DFT results

## Ni3(PO4)(P2O7) [P21/c]
Meep, on r2SCAN with the gap of HSE06 results
wire-grid polarizer extinction ratio at 365 nm: 2.4 dB
365 nm transmittance as a wire-grid polarizer: 83 %